Simulation summary

BiMgCa2N [P4/mmm, #123] by r2SCAN with spin–orbit coupling (remark: The undoped crystal's own electrons and holes change the coefficient by 10 μV/K or more up to 10²⁰ per cm³ at 300 K, up to 10²⁰ at 600 K and up to 10²⁰ at 900 K, and the second set's often at heavier doping and lower temperature too. Those values hang on the overlap, and on giving electrons and holes the same relaxation time. r2SCAN can close a real gap. HSE06 gives these bands no gap) => intrinsic Seebeck coefficient at 300 K 21 μV/K, intrinsic Seebeck coefficient at 600 K 10 μV/K, intrinsic Seebeck coefficient at 900 K 1 μV/K
Nb3S5 [P1, #1] by HSE06 with spin–orbit coupling => intrinsic Seebeck coefficient along the direction of highest electrical conductivity at 300 K 33 μV/K, intrinsic Seebeck coefficient along the direction of highest electrical conductivity at 600 K 21 μV/K, intrinsic Seebeck coefficient along the direction of highest electrical conductivity at 900 K 33 μV/K, thermopower S at 300 K (undoped, direction of second-highest electrical conductivity) -53 μV/K, thermopower S at 600 K (undoped, direction of second-highest electrical conductivity) -7 μV/K, thermopower S at 900 K (undoped, direction of second-highest electrical conductivity) 27 μV/K
AlSiS [R-3m, #166] by HSE06 with spin–orbit coupling => intrinsic Seebeck coefficient at 900 K 79 μV/K
PdNi3TiZrHfAs4 [Pm, #6] by r2SCAN with spin–orbit coupling (remark: The undoped crystal's own electrons and holes change the coefficient by 10 μV/K or more up to 10²⁰ per cm³ at 300 K, up to 10²¹ at 600 K and up to 10²¹ at 900 K, and the second set's often at heavier doping and lower temperature too. Those values, of which some even have their sign reversed, hang on the overlap, and on giving electrons and holes the same relaxation time. r2SCAN can close a real gap. HSE06 gives these bands no gap) => intrinsic Seebeck coefficient along the direction of highest electrical conductivity at 300 K 10 μV/K, intrinsic Seebeck coefficient along the direction of highest electrical conductivity at 600 K 30 μV/K, intrinsic Seebeck coefficient along the direction of highest electrical conductivity at 900 K 34 μV/K, thermopower S at 300 K (undoped, direction of second-highest electrical conductivity) -36 μV/K, thermopower S at 600 K (undoped, direction of second-highest electrical conductivity) -65 μV/K, thermopower S at 900 K (undoped, direction of second-highest electrical conductivity) -61 μV/K
CaBaSi [Pnma, #62] by HSE06 with spin–orbit coupling => Seebeck coefficient along a at zero doping and T = 600 K -79 μV/K, intrinsic Seebeck coefficient along the b axis at 600 K -382 μV/K, intrinsic Seebeck coefficient along the b axis at 900 K -275 μV/K, undoped c-axis Seebeck coefficient at 600 K -454 μV/K, undoped c-axis Seebeck coefficient at 900 K -311 μV/K
BiSbTe [Pnma, #62] by r2SCAN with spin–orbit coupling (remark: The undoped crystal's own electrons and holes change the coefficient by 10 μV/K or more up to 10²⁰ per cm³ at 300 K, up to 10²⁰ at 600 K and up to 10²¹ at 900 K, and the second set's often at heavier doping and lower temperature too. Those values, of which some even have their sign reversed, hang on the overlap, and on giving electrons and holes the same relaxation time. r2SCAN can close a real gap. HSE06 gives these bands no gap) => intrinsic Seebeck coefficient at 300 K -6 μV/K, intrinsic Seebeck coefficient at 600 K -21 μV/K, intrinsic Seebeck coefficient at 900 K -41 μV/K
Ca2AsI [R-3m] by r2SCAN with spin–orbit coupling => Seebeck coefficient along a at zero doping and T = 900 K -666 μV/K, undoped c-axis Seebeck coefficient at 900 K -961 μV/K
Ca5Ge3 [I4/mcm, #140] by r2SCAN with spin–orbit coupling (remark: The undoped crystal's own electrons and holes change the coefficient by 10 μV/K or more up to 10²¹ per cm³ at 300 K, up to 10²¹ at 600 K and up to 10²¹ at 900 K, and the second set's often at heavier doping and lower temperature too. Those values, of which some even have their sign reversed, hang on the overlap, and on giving electrons and holes the same relaxation time. r2SCAN can close a real gap. HSE06 gives these bands no gap) => Seebeck coefficient along a at zero doping and T = 300 K -33 μV/K, Seebeck coefficient along a at zero doping and T = 600 K -59 μV/K, Seebeck coefficient along a at zero doping and T = 900 K -71 μV/K, undoped c-axis Seebeck coefficient at 300 K 48 μV/K, undoped c-axis Seebeck coefficient at 600 K 54 μV/K, undoped c-axis Seebeck coefficient at 900 K 58 μV/K
ErLiGe [P-62m, #189] by r2SCAN with spin–orbit coupling (remark: The undoped crystal's own electrons and holes change the coefficient by 10 μV/K or more up to 10²⁰ per cm³ at 300 K, up to 10²⁰ at 600 K and up to 10²¹ at 900 K, and the second set's often at heavier doping and lower temperature too. Those values, of which some even have their sign reversed, hang on the overlap, and on giving electrons and holes the same relaxation time. r2SCAN can close a real gap. In the DFT code and without spin-orbit coupling, HSE06 gives these bands no gap) => Seebeck coefficient along a at zero doping and T = 300 K 9 μV/K, Seebeck coefficient along a at zero doping and T = 600 K 28 μV/K, Seebeck coefficient along a at zero doping and T = 900 K 42 μV/K, undoped c-axis Seebeck coefficient at 300 K -56 μV/K, undoped c-axis Seebeck coefficient at 600 K -57 μV/K, undoped c-axis Seebeck coefficient at 900 K -53 μV/K
GeSe [R-3m] by HSE06 with spin–orbit coupling => Seebeck coefficient along a at zero doping and T = 300 K -246 μV/K, Seebeck coefficient along a at zero doping and T = 600 K -153 μV/K, Seebeck coefficient along a at zero doping and T = 900 K -122 μV/K, undoped c-axis Seebeck coefficient at 300 K 34 μV/K, undoped c-axis Seebeck coefficient at 600 K 7 μV/K, undoped c-axis Seebeck coefficient at 900 K 1 μV/K
SnHg2SiP4 [I-4, #82] by r2SCAN with spin–orbit coupling (remark: The undoped crystal's own electrons and holes change the coefficient by 10 μV/K or more up to 10¹⁸ per cm³ at 900 K, and the second set's often at heavier doping and lower temperature too. Those values hang on the gap, and on giving electrons and holes the same relaxation time. r2SCAN usually makes a gap too narrow. HSE06 gives these bands a gap of 1.17 eV) => intrinsic Seebeck coefficient at 600 K -440 μV/K, intrinsic Seebeck coefficient at 900 K -288 μV/K
TaSr2O3N [Cmcm, #63] by r2SCAN with spin–orbit coupling => Seebeck coefficient along a at zero doping and T = 900 K -414 μV/K, intrinsic Seebeck coefficient along the b axis at 900 K -417 μV/K, undoped c-axis Seebeck coefficient at 900 K -148 μV/K
γ-gallium monoselenide by HSE06 with spin–orbit coupling => Seebeck coefficient along a at zero doping and T = 900 K -797 μV/K, undoped c-axis Seebeck coefficient at 900 K 530 μV/K
HgZn2Se3 [Cc] by HSE06 with spin–orbit coupling => intrinsic Seebeck coefficient along the direction of highest electrical conductivity at 900 K -524 μV/K, thermopower S at 900 K (undoped, direction of second-highest electrical conductivity) -556 μV/K, thermoelectric power of the undoped crystal along its least conducting principal axis at 900 K -511 μV/K
pyrargyrite (silver orthothioantimonite) by r2SCAN with spin–orbit coupling => Seebeck coefficient along a at zero doping and T = 600 K 93 μV/K, Seebeck coefficient along a at zero doping and T = 900 K 137 μV/K, undoped c-axis Seebeck coefficient at 600 K -456 μV/K, undoped c-axis Seebeck coefficient at 900 K -353 μV/K
WMo2S6 [P3m1] by HSE06 with spin–orbit coupling => intrinsic Seebeck coefficient at 900 K -124 μV/K
InYBa2Se5 [Cmc2_1, #36] by r2SCAN with spin–orbit coupling => Seebeck coefficient along a at zero doping and T = 900 K -768 μV/K, undoped c-axis Seebeck coefficient at 900 K -707 μV/K
WYN3 [R3c, #161] by r2SCAN with spin–orbit coupling => intrinsic Seebeck coefficient at 900 K -397 μV/K
InZnAgTe3 [Cm, #8] by r2SCAN with spin–orbit coupling (remark: The undoped crystal's own electrons and holes change the coefficient by 10 μV/K or more up to 10¹⁸ per cm³ at 600 K and up to 10¹⁹ at 900 K, and the second set's often at heavier doping and lower temperature too. Those values hang on the gap, and on giving electrons and holes the same relaxation time. r2SCAN usually makes a gap too narrow. HSE06 gives these bands a gap of 0.87 eV) => intrinsic Seebeck coefficient along the direction of highest electrical conductivity at 300 K -155 μV/K, intrinsic Seebeck coefficient along the direction of highest electrical conductivity at 600 K -79 μV/K, intrinsic Seebeck coefficient along the direction of highest electrical conductivity at 900 K -48 μV/K, thermopower S at 300 K (undoped, direction of second-highest electrical conductivity) -644 μV/K, thermopower S at 600 K (undoped, direction of second-highest electrical conductivity) -342 μV/K, thermopower S at 900 K (undoped, direction of second-highest electrical conductivity) -245 μV/K
BaAuSe3 [P21/m] by r2SCAN with spin–orbit coupling (remark: The undoped crystal's own electrons and holes change the coefficient by 10 μV/K or more up to 10²¹ per cm³ at 300 K, up to 10²¹ at 600 K and up to 10²¹ at 900 K, and the second set's often at heavier doping and lower temperature too. Those values, of which some even have their sign reversed, hang on the overlap, and on giving electrons and holes the same relaxation time. r2SCAN can close a real gap. HSE06 gives these bands no gap) => thermoelectric power of the undoped crystal along its least conducting principal axis at 300 K 8 μV/K, thermoelectric power of the undoped crystal along its least conducting principal axis at 600 K 16 μV/K, thermoelectric power of the undoped crystal along its least conducting principal axis at 900 K 22 μV/K
wurtz-stannite SnCdAg2S4 by r2SCAN with spin–orbit coupling (remark: The undoped crystal's own electrons and holes change the coefficient by 10 μV/K or more up to 10¹⁹ per cm³ at 900 K, and the second set's often at heavier doping and lower temperature too. Those values hang on the gap, and on giving electrons and holes the same relaxation time. r2SCAN usually makes a gap too narrow. HSE06 gives these bands a gap of 1.41 eV) => Seebeck coefficient along a at zero doping and T = 600 K -293 μV/K, Seebeck coefficient along a at zero doping and T = 900 K -214 μV/K, intrinsic Seebeck coefficient along the b axis at 600 K -606 μV/K, intrinsic Seebeck coefficient along the b axis at 900 K -417 μV/K, undoped c-axis Seebeck coefficient at 600 K -565 μV/K, undoped c-axis Seebeck coefficient at 900 K -379 μV/K
cubic perovskite RbPbCl3 [Pm-3m] by HSE06 with spin–orbit coupling => intrinsic Seebeck coefficient at 900 K 74 μV/K
ZnCaBaTe3 [Cmcm, #63] by HSE06 with spin–orbit coupling => Seebeck coefficient along a at zero doping and T = 900 K -581 μV/K, intrinsic Seebeck coefficient along the b axis at 900 K -131 μV/K
ZnVAsO6 [P-31c] by r2SCAN with spin–orbit coupling => intrinsic Seebeck coefficient at 900 K -320 μV/K